First-principles data

Compound	Symmetry	Functional	Result
Cu3W2Ti2	P3m1	EAM (force field)	unit cell volume (7 atoms) 103.5 Å³
tin monocarbide (SnC)	R-3m	PET-MAD-S 1.6 (machine-learned potential)	volume of the conventional unit cell (hexagonal axes) 197.6 Å³; number of formula units Z 6
Pt5Re	P-62m	DFT-PBEsol	cell volume V 89.50 Å³; number of formula units Z 1
AuLaO2	P6_3/mmc	DFT-PBEsol	volume of the conventional unit cell (8 atoms) 151.3 Å³